DFT results

We ran DFT (PBEsol) on scandium nitride (Sc2N) (R-3m) and found that its shear modulus G is 60 GPa and its Young's modulus (Y) is 152 GPa.